{"formula": "SrCeTi₂O₆", "sg": "I4̄2m", "xc": "r²SCAN+U", "ħω_p [eV]": 2.61, "root-mean-square Fermi velocity [×10⁵ m/s]": 3.95, "product of electrical resistivity ρ and carrier mean free path λ [×10⁻¹⁶ Ω m²]": 28.7, "minimum plasma energy ħω_p [eV]": 2.47, "maximum plasma frequency [eV]": 2.87, "ρλ product along the best axis [×10⁻¹⁶ Ω m²]": 24.8}
{"formula": "Ni₂Ag₃Cu₂", "sg": "C2/m", "xc": "r2SCAN", "density of states within about 0.2 eV of the Fermi energy [states/eV per atom]": 0.463}
{"formula": "Rb₂LiAlBi₂", "sg": "Ibam", "case": "holes", "xc": "HSE06+SOC", "maximum power factor divided by relaxation time at 300 K [×10¹⁰ W/(m K² s)]": 5.7, "maximum power factor divided by relaxation time at 600 K [×10¹⁰ W/(m K² s)]": 9.6, "maximum power factor divided by relaxation time at 900 K [×10¹⁰ W/(m K² s)]": 13}
{"formula": "FeGa₃", "sg": "P4₂/mnm", "case": "at the r2SCAN geometry", "xc": "B3LYP", "calculated minimum direct band gap [eV]": 1.93}
{"formula": "NaV(HPO₄)₂", "sg": "C2/c", "xc": "r²SCAN+U", "V/N [Å^3/atom]": 11}
{"formula": "Sr2PdSn6", "sg": "P-3m1", "xc": "r2SCAN", "ρ_calc [g cm⁻³]": 6.80, "energy above the lowest-energy combination of other phases [meV per atom]": 46, "atomization energy per atom [eV/atom]": 3.51, "total density of states (TDOS) at EF [per eV per atom]": 0.37}
{"formula": "CaGe(BO₃)₂", "sg": "R3̄", "case": "Ge antisite on the B site (Ge_B)", "xc": "r²SCAN with HSE06 band edges", "charge-state transition level (+/-) referenced to the VBM [eV]": 4.79, "charge-state transition level (+/-) under the CBM [eV]": 1.91}
{"formula": "ReIn₇Ga₂₄P₃₂", "sg": "P4̄3m", "xc": "r²SCANh", "calculated fundamental gap including spin–orbit effects [eV]": 1.45, "ρ_calc [g cm⁻³]": 4.46, "energy above the lowest-energy combination of other phases [meV per atom]": 57}
{"formula": "vertical GeI₂/HgI₂ heterostructure of monolayers", "xc": "r²SCAN+rVV10 with HSE06 band edges", "remark": "this method failed a lab check: barrier for holes", "valence band discontinuity ΔEv (positive if higher in HgI₂) [eV]": -0.199}
{"formula": "KSbP₂S₆", "sg": "P2₁", "xc": "r2SCAN", "average QTAIM atomic volume of K [Å3]": 21.9, "average QTAIM atomic volume of Sb [Å3]": 22.6, "average QTAIM atomic volume of P [Å3]": 11.0, "average QTAIM atomic volume of S [Å3]": 31.7}
{"formula": "Ga₂SiO₄F₂", "sg": "Pnma", "xc": "r2SCAN", "frequency of the most intense IR-active phonon [cm-1]": 845, "absolute infrared intensity of the most intense band [km/mol]": 996, "IR intensity summed over all modes [km/mol]": 5542, "maximum polar LO phonon wavenumber [cm-1]": 999}
{"formula": "Ag₄BrClF₂", "sg": "Pmmn", "xc": "HSE06", "calculated minimum direct band gap [eV]": 2.33, "calculated fundamental gap including spin–orbit effects [eV]": 1.76}